Simulation summary

## K2PuTiTe4 (P2/m)
r2SCAN+rVV10 results
site moments (Pu): 4.94 μB
site moments (Ti): 1.01 μB

## Al3IrY2 (P6_3/mmc)
r2SCAN results
site moments (Y): 0.10 μB

## Cl6LiNbRb (P-31c)
r2SCAN+rVV10 results
site moments (Nb): 0.65 μB

## Co5Ir (Cmmm)
r2SCAN results
site moments (Ir): 0.84 μB

## Ba4InZn2 (R-3m)
r2SCAN results
site moments (Zn): 0.17 μB
site moments (In): -0.15 μB

## HfNi5 (Cmmm)
r2SCAN results
site moments (Hf): -0.06 μB

## TaNiIrAl (I-4m2)
r2SCAN results
site moments (Ta): 0.14 μB
site moments (Ni): 0.66 μB
site moments (Ir): 0.15 μB

## AsNaO5Pu (C2/c)
r2SCAN+U results
site moments (Pu): 3.48 μB